{"formula": "Cd₂Li₂Na₂SSe₃", "sg": "C2", "xc": "r2SCAN", "unit-cell volume [Å³]": 471.8, "number of formula units Z": 2}
{"formula": "GeI₄La₄Pb", "sg": "C2/m", "xc": "vdW-DF-C09", "unit cell volume [Å³]": 750.3, "number of atoms in the cell": 20}
{"formula": "Ba₂S₆SiSn", "sg": "C2", "xc": "r2SCAN", "unit cell volume (20 atoms) [Å³]": 546.4}
{"formula": "Al₃As₂Sb", "sg": "P3m1", "xc": "r2SCAN", "conventional cell volume [Å³]": 300.0, "number of atoms in the cell": 12, "volume per atom [Å³]": 25.00}
{"formula": "PbGa", "sg": "Pm-3m", "xc": "optB86b-vdW", "unit-cell volume [Å³]": 50.45, "number of formula units Z": 1}
{"formula": "Ag₂AuIrLu₄", "sg": "R3̄m", "xc": "PBEsol", "volume of the unit cell (hexagonal axes) [Å³]": 485.9, "number of formula units Z": 3, "volume per atom [Å³]": 20.24}
{"formula": "Ag₄Nb₃O₁₂Ti", "sg": "R3c", "xc": "r2SCAN", "conventional cell volume (hexagonal axes, 120 atoms) [Å³]": 1440}
{"formula": "Ag₁₂Ge₆Hg₆S₂₃Sn", "sg": "P1", "xc": "r2SCANh", "unit cell volume [Å³]": 1114, "number of formula units Z": 1}
{"formula": "La₃Rh₄Zn₇", "sg": "C2/m", "xc": "r2SCAN", "volume of the conventional unit cell [Å³]": 520.8, "number of formula units Z": 2, "volume per atom [Å³]": 18.60}
{"formula": "Ir₂Zr₅", "sg": "C2/c", "xc": "r2SCAN", "cell volume V [Å³]": 605.6, "number of atoms in the cell": 28}
{"formula": "Hf₂Hg", "sg": "I4/mmm", "xc": "PBE", "conventional cell volume (6 atoms) [Å³]": 131.5}
{"formula": "Ba₂KOSb", "sg": "P4/mmm", "xc": "r2SCAN+rVV10", "cell volume [Å³]": 151.2, "number of atoms in the cell": 5, "volume per atom [Å³]": 30.23}
{"formula": "AuZn", "sg": "R3̄m", "xc": "PBEsol", "unit cell volume (hexagonal axes, Z = 3) [Å³]": 91.97}
{"formula": "InGa2AlAs4", "sg": "R3m", "xc": "PET-MAD-S 1.6 (machine-learned potential)", "conventional cell volume (hexagonal axes) [Å³]": 581.4, "number of atoms in the cell": 24}
{"formula": "Bi₂ScZr", "sg": "P3̄m1", "xc": "r2SCAN+rVV10", "unit cell volume (4 atoms) [Å³]": 108.0, "volume per atom [Å³]": 27.00}
{"formula": "As₂SrTa₄W₃", "sg": "P4/mmm", "xc": "r2SCAN", "unit cell volume (Z = 1) [Å³]": 181.0, "volume per atom [Å³]": 18.10}
{"formula": "Au₄Cs₄SSe₂Te", "sg": "Imm2", "xc": "PBEsol", "volume of the unit cell [Å³]": 863.2, "number of formula units Z": 2, "volume per atom [Å³]": 35.97}
{"formula": "BInNSb", "sg": "P3m1", "xc": "SevenNet-0 (machine-learned potential)", "remark": "doubtful: it relaxed to a cell whose proportions differ from the given one's by over 8%", "unit cell volume (Z = 1) [Å³]": 71.14}
{"formula": "Mg2MnCdSeTe3", "sg": "Pm", "xc": "PBEsol", "remark": "not the ground state", "cell volume V (Z = 1) [Å³]": 246.9}
{"formula": "Ni₂SbTe", "sg": "P6̄m2", "xc": "r2SCAN", "conventional cell volume (4 atoms) [Å³]": 70.84}
{"formula": "Mo₄TaW₃", "sg": "Pmm2", "xc": "HSEsol", "volume of the unit cell (8 atoms) [Å³]": 126.4}
{"formula": "B2 AgMg", "sg": "Pm3̄m", "xc": "optB88-vdW", "unit cell volume (Z = 1) [Å³]": 37.58}
{"formula": "Mn6Bi3Se2S", "sg": "C2/m", "xc": "r2SCAN", "remark": "not the ground state", "unit cell volume (Z = 2) [Å³]": 524.2}
{"formula": "Nb₃TlV₂", "sg": "Cmmm", "xc": "HSE06", "conventional cell volume [Å³]": 205.3, "number of atoms in the cell": 12}
{"formula": "yttrium niobate (YNbO₄)", "sg": "I4₁/amd", "xc": "MACE-MPA-0 (machine-learned potential)", "unit cell volume (24 atoms) [Å³]": 365.6}
{"formula": "C₄Li₄Sn", "sg": "P3̄m1", "xc": "r2SCAN", "volume of the conventional unit cell (Z = 2) [Å³]": 266.6}
{"formula": "AlCuPtRh", "sg": "Pmmm", "xc": "AM05", "conventional cell volume [Å³]": 52.54, "number of atoms in the cell": 4, "volume per atom [Å³]": 13.13}
{"formula": "Al₃CdPd₁₂", "sg": "Im3̄m", "xc": "PET-OMat-S (machine-learned potential)", "conventional cell volume (Z = 2) [Å³]": 487.7}
{"formula": "NiPtAl2", "sg": "Fm-3m", "xc": "r2SCAN", "unit-cell volume [Å³]": 210.6, "number of formula units Z": 4, "volume per atom [Å³]": 13.16}
{"formula": "Zr6Ge2Si9P", "sg": "P-1", "xc": "r2SCAN", "unit cell volume [Å³]": 612.4, "number of atoms in the cell": 36}
{"formula": "face-centered cubic neodymium", "xc": "r2SCAN", "unit cell volume (4 atoms) [Å³]": 142.1, "volume per atom [Å³]": 35.53}
{"formula": "hafnium triselenide (HfSe₃)", "sg": "P2₁/m", "xc": "HSE06+D3", "cell volume [Å³]": 178.1, "number of formula units Z": 2}